Simulation summary

B2CaO6Sr2 (#12) | PBEsol, at the ground state's structure | estimated energy of the trivalent cerium 5d state below the bottom of the conduction band: 0.76 eV
F4La2S (#164) | PBEsol, at the ground state's structure | estimated energy of the trivalent cerium 5d state below the bottom of the conduction band: 0.52 eV
Be2La2O5 (#15) | r2SCAN+U, at the ground state's structure | estimated energy of the trivalent cerium 5d state below the bottom of the conduction band: 0.32 eV